PBE run on SiTi in No. 119 finished: cell volume = 64.10 Å³, number of formula units Z = 2
optB86b-vdW run on SiGeO4 in No. 82 finished: cell volume = 179.0 Å³, number of formula units Z = 2
r2SCAN run on W3HfTa2 in No. 65 finished: unit-cell volume (Z = 2) = 206.9 Å³, volume per atom = 17.24 Å³
r2SCAN run on PtK3H6 in No. 65 finished: volume of the conventional unit cell (40 atoms) = 640.4 Å³
r2SCAN run on Sb3B5As8 in No. 6 finished: unit cell volume (16 atoms) = 336.2 Å³, volume per atom = 21.01 Å³
PET-MAD-S 1.6 (machine-learned potential) run on ScBiPbTe4 in No. 119 finished: cell volume (14 atoms) = 488.7 Å³, volume per atom = 34.91 Å³
HSE06 run on SnV2O7 in Pa-3 finished: unit cell volume (40 atoms) = 672.0 Å³, volume per atom = 16.80 Å³
HSE06 run on RbZn2AsTe in I4mm finished: unit cell volume (Z = 2) = 277.3 Å³
HISS run on InZnAgTe2Se in No. 1 finished: unit cell volume = 358.4 Å³, number of atoms in the cell = 12
r²SCAN+D4 run on discandium carbide in No. 164 finished: volume of the conventional unit cell = 53.58 Å³, number of atoms in the cell = 3
HSEsol run on PdIr3Sc2Si4 in No. 115 finished: unit cell volume (10 atoms) = 154.7 Å³
PBE+D3(BJ) run on ZrSSe in No. 164 finished: unit cell volume = 138.3 Å³, number of atoms in the cell = 6, volume per atom = 23.04 Å³
HSE06+D3 run on potassium tetrabromopalladate(II) in No. 123 finished: volume of the conventional unit cell (7 atoms) = 221.8 Å³
r2SCAN run on LuYCsBr7 in No. 38 finished: volume of the unit cell = 712.9 Å³, number of atoms in the cell = 20
r2SCAN run on Au2Cu4Pd in No. 115 finished: volume of the conventional unit cell = 103.5 Å³, number of formula units Z = 1
MS0 run on K2Rb4OTe2 in No. 139 finished: unit cell volume = 672.7 Å³, number of formula units Z = 2
r2SCAN run on HfVW in Imma finished: conventional cell volume = 205.1 Å³, number of formula units Z = 4
PBEsol run on SnZn2Te2Se2 in No. 3 finished: volume of the conventional unit cell (7 atoms) = 195.2 Å³
r2SCAN run on CeTiO4 in C2/c finished: unit cell volume (24 atoms) = 288.5 Å³
r2SCAN run on monoclinic lanthanum tantalate finished: unit cell volume (24 atoms) = 327.8 Å³, volume per atom = 13.66 Å³
r²SCAN+D3(BJ) run on ordered In0.25Al0.375Ga0.375Te0.5S0.5 in No. 8 finished: volume of the conventional unit cell (32 atoms) = 863.2 Å³, volume per atom = 26.97 Å³
HSE06 run on TaMoInC in P-6m2 finished: volume of the unit cell (8 atoms) = 120.2 Å³
r²SCANh run on GaCd6Mg24CuS32 in No. 215 finished: unit cell volume (64 atoms) = 1461 Å³
r2SCAN run on RaTe in Fm-3m finished: cell volume V = 383.4 Å³, number of formula units Z = 4, volume per atom = 47.93 Å³